TiWCoCu (Pmmm) / MACE-MPA-0 (machine-learned potential) (remark: without LO-TO splitting) / ω_max(Γ) 262 1/cm
ScTaGe (P4/nmm) / DFT-r2SCAN / unscreened Drude plasma energy 3.73 eV / smallest principal Drude plasma energy ħω_p 2.42 eV / energy of the lowest-lying plasmon 17.82 eV / solar absorptance αs (opaque) 48 % / visible light transmission (VLT) through a 10 nm film 23 % / width of the photon-energy range with hyperbolic dispersion 0.00 eV
antimony triselenide (C2/m) / r²SCAN+SOC (remark: The undoped crystal's own electrons and holes change the coefficient by 10 μV/K or more up to 10¹⁸ per cm³ at 600 K and up to 10¹⁹ at 900 K, and the second set's often at heavier doping and lower temperature too. Those values, of which some even have their sign reversed, hang on the gap, and on giving electrons and holes the same relaxation time. r2SCAN usually makes a gap too narrow. HSE06 gives these bands a gap of 0.75 eV) / undoped conductivity σ divided by scattering time τ at 300 K 4.9e-05 ×10¹⁸ per Ω m s / undoped conductivity σ divided by scattering time τ at 600 K 0.039 ×10¹⁸ per Ω m s / undoped conductivity σ divided by scattering time τ at 900 K 0.50 ×10¹⁸ per Ω m s
Ti3Sn (Cmcm) / WC / near-Fermi-level density of states (DOS, window half-width ≈ 0.4 eV) 1.167 states/eV per atom